Al₂₁Pt₈ in I4₁/a; r²SCAN; calculated E_gap: 0.00 eV
LaRu₂ in Fd-3m, constrained to the LaCo₂ lattice; HSE06; lowest zone-center optical phonon frequency (negative if imaginary): -45.44 cm^-1
MgRh4Zn2In in P4/mmm; r²SCAN; formation energy per atom: -0.48 eV per atom
NOSe₂Tb₃ in C2/m, Zr at the Tb position, 4i position, fractional coordinates 0.39, 0, 0.06; HSE06 (remark: further charges may be stable; 4f levels left out); charge-state transition level (+1/0) referenced to the VBM: 2.88 eV; charge-state transition level (+1/0) under the CBM: 0.06 eV
B5P2AsSb2 in C2, (100) surface, 15.3 Å film; PBEsol; surface ionization potential: 4.83 eV
In₄IrMg in I4/mcm; r²SCAN (remark: metallic, and in good metals electrons carry most of the heat); Pugh's ratio B/G: 2.95; longitudinal acoustic velocity: 3.62 km s⁻¹; transverse sound velocity: 1.75 km s⁻¹; mean sound velocity vm: 1.97 km s⁻¹; Debye temp.: 210 K; theoretical minimum κL: 0.51 W/(m K)
CrB-type BNi; MACE-MPA-0 (machine-learned potential); lowest zone-center optical phonon frequency (negative if imaginary): 195.4 cm^-1
Co₂Pt₂V in Cmcm; r²SCAN; nearest-neighbour spacing d(Co–Co): 2.55 angstrom; Co–Pt nearest-neighbor distance: 2.56 angstrom; V–Pt nearest-neighbor distance: 2.57 angstrom; nearest-neighbour spacing d(Pt–Pt): 2.67 angstrom
orthorhombic SbZn in Pbca, O at the Sb position; r2SCAN with HSE06 band edges; charge-state transition level (0/-1) referenced to the VBM: 0.00 eV; charge-state transition level (0/-1) under the CBM: 0.62 eV; charge-state transition level (-1/-2) referenced to the VBM: 0.02 eV; charge-state transition level (-1/-2) under the CBM: 0.60 eV; charge-state transition level (-2/-3) referenced to the VBM: 0.04 eV; charge-state transition level (-2/-3) under the CBM: 0.58 eV
sphalerite SeZn, complex formed by Al at the Zn position and the H interstitial; HSE06; binding energy (Al_Zn⁺¹ + Hᵢ⁺¹ ⇌ (Al_Zn-Hᵢ)⁺², positive = bound): -0.49 eV; binding energy (Al_Zn⁺¹ + Hᵢ⁻¹ ⇌ (Al_Zn-Hᵢ)⁰, positive = bound): 1.05 eV
Al₂GaMg in P4/mmm; r²SCAN; average net Bader charge per Mg atom: 1.57 e; average net Bader charge per Ga atom: -1.17 e; average net Bader charge per Al atom: -0.20 e
Ge₄S₃Se in P-1, S vacancy, 2i position, fractional coordinates 0.3, 0.81, 0.85; r2SCAN+rVV10 with HSE06 band edges (remark: further charges may be stable); ZPL energy for electron capture by the -1 charge state: 0.85 eV; ⟨ħω⟩ (e⁻ capture, initial q = -1): 18 meV
Ag2Hg7P8Br6 in C2/m; r²SCAN; B0: 52 GPa
Li₄P₂Ra in R-3m; r²SCAN; energy above the ground-state hull: 0.0 meV per atom; cohesive energy Ec: 2.97 eV per atom; mass density: 3.75 g/cm³; E_form (SOC): -0.889 eV per atom
CuGeY in P6₃mc; LDA (VWN); DOS within ~0.2 eV of EF: 0.216 states/eV per atom
a-BTaO₄/GaN interface; r2SCAN with hybrid band edges (remark: a learned potential made the glass; this method failed a lab check: barrier for electrons); conduction band offset (barrier for electrons): 1.706 eV
BiFMgSr in P4/nmm, electrons; r2SCAN+SOC (remark: The undoped crystal's own electrons and holes change the coefficient by 10 μV/K or more up to 10¹⁸ per cm³ at 900 K, and the second set's often at heavier doping and lower temperature too. Those values hang on the gap, and on giving electrons and holes the same relaxation time. r2SCAN usually makes a gap too narrow. HSE06 gives these bands a gap of 0.78 eV); absolute Seebeck coefficient S(T = 300 K) at doping level N = 1e+18 cm⁻³: -359 μV/K; absolute Seebeck coefficient S(T = 300 K) at doping level N = 1e+19 cm⁻³: -175 μV/K; absolute Seebeck coefficient S(T = 300 K) at doping level N = 1e+20 cm⁻³: -82 μV/K; absolute Seebeck coefficient S(T = 300 K) at doping level N = 1e+21 cm⁻³: -33 μV/K
SrAs2S4 in Cc; r2SCAN+rVV10; effective mass of electrons at an angle of 16° to the normal of the ab plane: 0.96 m₀; electron effective mass me* at 16° from a: 1.1 m₀; electron effective mass me* along the b direction: 3.0 m₀
Ca₆F₂IN₃ in P-3m1; r²SCAN; mean Ca Bader volume: 13.2 Å³; mean N Bader volume: 20.8 Å³; mean I Bader volume: 37.2 Å³; mean F Bader volume: 16.7 Å³
AmCrEuO₆Zr in F-43m; HSE06; calculated single-spin-channel band gap: 5.12 eV
BaSc4In5 in P4/mmm; r²SCAN; average net Bader charge per Ba atom: 1.01 e; average net Bader charge per Sc atom: 1.34 e; average net Bader charge per In atom: -1.27 e
Au₃Cu₃Ga₂ in R32; r²SCAN; imaginary dielectric function ε2 (interband only) at 3 eV: 10; imaginary dielectric function ε2 (interband only) at 5 eV: 5.8
a-Mg₀.₉P₀.₁O₁.₁₅/GaN interface; r2SCAN with hybrid band edges (remark: a learned potential made the glass); valence band offset (barrier for holes): 1.97 eV
trigonal Li₂CeP₂(0001) deposited on InSe(0001) (P-6m2); r2SCAN+rVV10; work of separation: 0.397 J/m^2; shortest nearest-neighbor distance across the interface: 2.64 angstrom; interfacial dipole energy: -0.754 eV
IIn in Cmcm; HSE06; high-frequency dielectric constant: 8.71; refractive index: 2.95; birefringence Δn: 0.245; optical reflectivity at photon energies below Eg: 0.244; electronic polarizability αe: 12.4 Å³ per formula unit [measured: electronic permittivity = 7.7]
C₂CuF₆O₆S₂ in P-1; HSE06; calculated minimum direct energy gap: 4.11 eV
a-In–Ge–As–Se (10 at.% In, 8 at.% Ge, 50 at.% As and 32 at.% Se); r2SCAN+rVV10 (remark: a learned potential made the glass); high-frequency dielectric constant ε∞: 11.7; static relative permittivity: 18.0
ZrSi3 in P4/mmm; r²SCAN; calculated E_gap: 0.00 eV
GaN₂Sc in P3m1, ε_[1-100] = -4.5%, uniaxial; PBEsol; strain energy: 14.56 meV per atom; uniaxial stress (tension positive): -7.718 GPa
HfGe2 in Cmcm; r²SCAN (remark: metallic, and in good metals electrons carry most of the heat); κel at 300 K from the Wiedemann–Franz relation: 28 W/(m K); Pugh's ratio B/G: 1.64; longitudinal acoustic velocity: 4.68 km s⁻¹; transverse sound velocity: 2.72 km s⁻¹; mean sound velocity vm: 3.01 km s⁻¹; Debye temp.: 344 K; theoretical minimum κL: 0.83 W/(m K)
YF3 in Pm-3m; r²SCAN; Pugh's ratio B/G: 2.59; longitudinal acoustic velocity: 6.33 km s⁻¹; transverse sound velocity: 3.20 km s⁻¹; mean sound velocity vm: 3.58 km s⁻¹; Debye temp.: 389 K; theoretical minimum κL: 0.94 W/(m K)
Ba₂HfO₆Zr in Fm-3m; r²SCAN; 1D u_rms(Ba) at 0 K: 0.037 angstrom; 1D u_rms(Hf) at 0 K: 0.026 angstrom; 1D u_rms(Zr) at 0 K: 0.031 angstrom; 1D u_rms(O) at 0 K: 0.063 angstrom